Simulation summary

Ta5As4 on top of c-BN(001) | r²SCAN | interface energy: 4.16 J/m²
Pt5Ga3 on top of AlN(10-10) | r²SCAN | interface energy: 1.88 J/m²
IrSn on top of 4H-SiC(000-1) | r²SCAN | interface energy: 1.13 J/m²
Ni5Ga3 on Ga2AsP(001) | r²SCAN | interface energy: 0.53 J/m²
ErSi on top of Si(111), with segregated Be | r²SCAN | interface energy: 1.04 J/m²
Ti2N on GaN(0001) | r²SCAN | interface energy: 0.38 J/m²
AuIn2 on top of SiGe(001) | r²SCAN | interface energy: 0.76 J/m²
LaSe on top of AlGaN2(000-1) | r²SCAN | interface energy: 1.12 J/m²
Sn on top of In2AsP(001) | r²SCAN | interface energy: 0.339 J/m²
Ti3Pt5 on CdTe(001) | r²SCAN | interface energy: 1.02 J/m²
Na on top of c-BN(001) | r²SCAN | interface energy: 4.12 J/m²
Zr5Te4 on top of diamond(001) | r²SCAN | interface energy: 2.79 J/m²
Lu on ZnS(001) | r²SCAN | interface energy: -3.82 J/m²
TiGa3 on top of β-Ga2O3(001) | r²SCAN | interface energy: 0.68 J/m²
IrSi on top of Ge(111) | r²SCAN | interface energy: 1.12 J/m²
NbPt2 on GaAs(110) | r²SCAN | interface energy: 1.13 J/m²